## Ac$_4$AsSe$_3$ [Pm-3m]
PBEsol results
density: 8.26 g/cm³
states at Fermi level: 0.43 per eV per atom

## iridium disulfide (IrS$_2$) [Pnma]
r2SCAN results
density: 8.43 g/cm³
energy above competing phases: -52 meV/atom
cohesive energy: 4.86 eV/atom
experiment: density = 8.43 g/cm³ (298 K), cohesive energy = 4.77 eV per atom

## LiBi3O4Cl2 [Amm2]
r2SCAN results
density: 7.05 g/cm³
energy above competing phases: 6 meV/atom
cohesive energy: 3.78 eV/atom

## Tl$_3$CoF$_6$ [R-3m]
r2SCAN+U results
density: 6.92 g/cm³
energy above competing phases: 48 meV/atom

## GdScPd [P-62m]
r2SCAN results
density: 7.30 g/cm³
energy above competing phases: 35 meV/atom
cohesive energy: 4.64 eV/atom
states at Fermi level: 0.82 per eV per atom

## lead uranate (PbUO$_4$) [Pbcm]
r2SCAN results
density: 9.20 g/cm³
energy above competing phases: -56 meV/atom
cohesive energy: 5.95 eV/atom

## Bi$_2$ClF$_5$ [Cm]
vdW-DF-cx results
density: 7.21 g/cm³

## MgTe$_2$O$_5$ [Pbcn]
r2SCAN results
density: 5.11 g/cm³
energy above competing phases: 10 meV/atom
cohesive energy: 4.16 eV/atom

## CaTaN$_2$ [P6$_3$/mmc]
r2SCAN results
density: 8.64 g/cm³
cohesive energy: 6.28 eV/atom
states at Fermi level: 0.281 per eV per atom

## (S$_2$Cl$_2$)(POCl$_3$) [P1]
r2SCAN+D4 results
density: 1.93 g/cm³
energy above competing phases: 18 meV/atom

## iron(III) bromide (FeBr$_3$) [R-3c]
r2SCAN+rVV10 results
density: 4.89 g/cm³
energy above competing phases: 63 meV/atom
cohesive energy: 2.96 eV/atom
experiment: FeBr3 (R-3): cohesive energy = 2.64 eV per atom (heats of formation); FeBr3 (hexagonal, R-3): density = 4.5 g/cm³

## CaZn2 [Imma]
r2SCAN results
density: 4.59 g/cm³
cohesive energy: 1.99 eV/atom
states at Fermi level: 0.46 per eV per atom

## Pa$_2$N$_2$Po [I4/mmm]
r2SCAN results
density: 11.37 g/cm³
energy above competing phases: -5 meV/atom
cohesive energy: 6.60 eV/atom
states at Fermi level: 0.83 per eV per atom

## bismuth vanadate (BiVO$_4$) [Pmn2$_1$]
PBEsol results
density: 6.07 g/cm³
experiment: BiVO4 (pucherite, Pbcn): density = 6.57 g/cm³

## CsYHgTe$_3$ [Cmcm]
r2SCAN results
density: 5.84 g/cm³
energy above competing phases: -21 meV/atom
cohesive energy: 3.21 eV/atom

## L10 FeNi [P4/mmm]
PBE results
density: 8.40 g/cm³
energy above competing phases: -7 meV/atom
cohesive energy: 4.90 eV/atom
states at Fermi level: 0.62 per eV per atom
experiment: FeNi (tetrataenite, P4/mmm): density = 8.275 g/cm³ (calculated from cell)

## ScTcC$_2$ [R-3m]
r2SCAN results
density: 6.42 g/cm³
energy above competing phases: 211 meV/atom
cohesive energy: 6.63 eV/atom
states at Fermi level: 0.26 per eV per atom

## cubic perovskite cesium calcium bromide [Pm-3m]
r2SCAN results
density: 3.68 g/cm³
energy above competing phases: -16 meV/atom
cohesive energy: 3.61 eV/atom
experiment: CsCaBr3 (Pm-3m): density = 3.72 g/cm³ (Eu2+-doped)

## Lu$_6$RuTe$_2$ [P-62m]
PBE results
density: 10.25 g/cm³
energy above competing phases: -11 meV/atom
cohesive energy: 4.75 eV/atom
states at Fermi level: 0.78 per eV per atom

## MnCo2Ge2 [I4/mmm]
PBE results
density: 7.34 g/cm³
energy above competing phases: 252 meV/atom
cohesive energy: 4.23 eV/atom
states at Fermi level: 0.70 per eV per atom

## PbCdS$_2$ [R-3m]
r2SCAN results
density: 6.82 g/cm³
energy above competing phases: 56 meV/atom

## RbFeMo2O8 [P-3]
r2SCAN results
density: 3.73 g/cm³
energy above competing phases: -7 meV/atom
cohesive energy: 5.37 eV/atom

## vanadyl hydroxide (VO(OH)$_2$) [Imm2]
r2SCAN+U+rVV10 results
density: 3.36 g/cm³
energy above competing phases: -6 meV/atom
experiment: VO(OH)2 (duttonite, C2/c): density = 3.24 g/cm³

## Sr$_3$Mg$_4$Hg$_2$Ge$_6$ [I4/mmm]
r2SCAN results
density: 5.58 g/cm³
energy above competing phases: 50 meV/atom
cohesive energy: 2.87 eV/atom
states at Fermi level: 0.23 per eV per atom

## PbMo$_6$Se$_6$S$_2$ [R-3]
r2SCAN results
density: 6.95 g/cm³
cohesive energy: 4.52 eV/atom
states at Fermi level: 0.542 per eV per atom

## BaAlBO$_4$ [I-4]
r2SCAN results
density: 4.19 g/cm³
energy above competing phases: 146 meV/atom
cohesive energy: 6.28 eV/atom

## Cs$_4$V$_3$F$_{10}$ [C2/m]
r2SCAN+U results
density: 4.57 g/cm³
energy above competing phases: 4 meV/atom

## manganese aluminate spinel [Fd-3m]
PBE results
density: 4.08 g/cm³
energy above competing phases: -6 meV/atom
cohesive energy: 5.86 eV/atom
experiment: density = 4.04 g/cm³ (galaxite, natural mineral)

## demicheleite-(I) (bismuth sulfoiodide)
r2SCAN+D4 results
density: 6.47 g/cm³
energy above competing phases: -15 meV/atom
experiment: density = 6.6 g/cm³ (paraelectric phase I)

## LuZrFe$_4$ [F-43m]
r2SCAN results
density: 8.90 g/cm³
energy above competing phases: -11 meV/atom
cohesive energy: 4.94 eV/atom
states at Fermi level: 0.32 per eV per atom

## scandium monohydride (ScH) [P4$_2$/mmc]
r2SCAN results
density: 2.88 g/cm³
energy above competing phases: 35 meV/atom
cohesive energy: 3.71 eV/atom
states at Fermi level: 0.42 per eV per atom

## Pa$_3$Ge$_7$Si$_2$ [P4/mmm]
r2SCAN results
density: 9.24 g/cm³
energy above competing phases: 23 meV/atom
cohesive energy: 5.02 eV/atom
states at Fermi level: 0.58 per eV per atom